DFT results

formula & space group & system & theory & remark & result \\
\hline
Y3AlO6 & Cmc21 & interstitial Y, in the growth that favours it most & r²SCAN with HSE06 band edges & - & formation energy in the +3 charge state with the Fermi level at the valence band maximum -6.20 eV; formation energy in the +2 charge state with the Fermi level at the valence band maximum -1.84 eV; formation energy in the +1 charge state with the Fermi level at the valence band maximum 2.93 eV; formation energy in the 0 charge state with the Fermi level at the valence band maximum 8.05 eV; formation energy in the -1 charge state with the Fermi level at the valence band maximum 13.67 eV \\
TlCuMnCl$_{6}$ & C2 & - & r²SCAN+U+rVV10 & - & V$_{zz}$ at the Tl nucleus -8.04 ×10²¹ V/m²; Tl-site field-gradient asymmetry parameter 0.53; V$_{zz}$ at the Cu nucleus -15.2 ×10²¹ V/m²; Cu-site field-gradient asymmetry parameter 0.02; magnitude of the Cu quadrupole coupling constant 80.6 MHz; highest ν$_{NQR}$(Cu) 40.3 MHz \\
C10H8N4O3S & P21 & - & r²SCAN+rVV10 & - & E$_{hull}$ 245 meV atom⁻¹; energy of cohesion 5.07 eV per atom; density ρ 1.67 g/cm³ \\
Sr$_{2}$NF (strontium nitride fluoride) & Fd$\bar{3}$m & conduction electrons & r²SCAN + SOC & - & peak thermoelectric power factor per relaxation time at 600 K for a thermopower magnitude of 100 μV/K or more 7.0 ×10¹⁰ W/(m K² s); peak thermoelectric power factor per relaxation time at 900 K for a thermopower magnitude of 100 μV/K or more 18 ×10¹⁰ W/(m K² s) \\
ZrPd3Zn2 & P-3m1 & - & r2SCAN & - & free-carrier plasma energy without interband screening 4.20 eV; minimum unscreened plasma energy over polarizations 3.27 eV; lowest volume plasmon energy E$_{p}$ 12.83 eV; plasmonic quality factor −ε$_{1}$/ε$_{2}$ at 633 nm 0.19; percentage of solar radiation absorbed by an opaque slab 40 %; luminous transmittance of a 10 nm thick film 37 % \\
Sr$_{3}$Fe$_{2}$Nb$_{4}$O$_{11}$ & P4/mmm & - & r2SCAN & - & bulk modulus B 183 GPa \\
YAm$_{2}$TaO$_{6}$ & P2$_{1}$/c & - & r2SCAN & - & E$_{hull}$ 0.0 meV atom⁻¹; energy of cohesion 6.68 eV per atom; density ρ 10.1 g/cm³; formation enthalpy with spin-orbit coupling -3.286 eV per atom \\
WO(Se$_{2}$O$_{5}$)(SeO$_{3}$) & Cc & - & r²SCAN + SOC & - & SOC-induced valence-band spin splitting 0.00 meV; spin splitting of the conduction band 10 meV; spin-splitting coefficient α$_{CB}$ 0.10 eV Å \\
InGa$_{6}$Sb$_{7}$ & R3m & - & PBEsol & - & lowest q = 0 optical phonon frequency ν$_{opt}$ (minus sign if imaginary) 24.08 1/cm; isotropic average of the lattice thermal conductivity tensor at 300 K 12.67 W/m·K; in-plane (⊥ c) lattice thermal conductivity at 300 K 13.83 W/m·K; κ$_{ph}$ ∥ c at 300 K 10.34 W/m·K; average κ$_{L}$ at 300 K (isotopically pure) 12.86 W/m·K \\
AgRhF$_{5}$ & C2/c & neutral Rh vacancy, 28-atom supercell, elemental reference states & HSE06 & doubtful: it includes the strain energy of another functional's geometry & defect formation energy 6.06 eV \\
Y$_{2}$Ni$_{3}$Ge$_{4}$ & Cmce & - & r2SCAN & - & electronic DOS at the Fermi energy 0.51 per eV per atom \\
GdScO3 & Pnma & - & SCAN+rVV10 & - & highest spin moment of any atom 6.836 μ_B \\